Simulation summary

corundum-type In2O3 [R-3c] | a model fitted to full electron-phonon transport (PBEsol, on bands fitted to HSE06's) | best power factor with holes, as a mean over directions, by a model fitted to full matrix elements 16 μW/(cm K²) | best power factor with electrons, as a mean over directions, by a model fitted to full matrix elements 4.7 μW/(cm K²)